crystal & symmetry & theory & states at the Fermi level [per eV per atom] \\
\hline
Hg$_{4}$I & #12 & r2SCAN+rVV10 & 0.22 \\
Ti$_{2}$PdAu$_{6}$ & #12 & r2SCAN & 0.56 \\
Y3Pd4Zn4 & Immm & r2SCAN & 0.43 \\
Pd$_{9}$ZnIn$_{2}$ & #123 & r2SCAN & 0.84 \\
V$_{3}$Zn$_{3}$Al & #176 & r2SCAN & 0.59 \\
Ca$_{6}$Au$_{5}$ & #71 & r2SCAN & 0.73 \\
ScHf$_{7}$Zr$_{2}$ & #65 & r2SCAN & 0.87 \\
Sn$_{4}$SbTe$_{2}$S & #10 & r2SCAN+rVV10 & 0.38 \\
BaCaPd$_{2}$P$_{2}$ & #164 & r2SCAN & 0.58 \\
Y$_{2}$RhPt$_{3}$Ge$_{4}$ & #115 & r2SCAN & 0.49 \\
Ti$_{2}$RhCu & #139 & r2SCAN & 0.86 \\
Ti4PdAg & P4/mmm & r2SCAN & 0.46 \\
SrCu$_{5}$Si$_{2}$ & #71 & r2SCAN & 0.36 \\
Hf$_{3}$CuAl$_{3}$Si$_{2}$ & #189 & r2SCAN & 0.20 \\
Y$_{3}$Pt$_{2}$AuIn$_{3}$ & #189 & r2SCAN & 0.48 \\
Sr$_{2}$Pd$_{5}$Si$_{3}$ & #72 & r2SCAN & 0.41 \\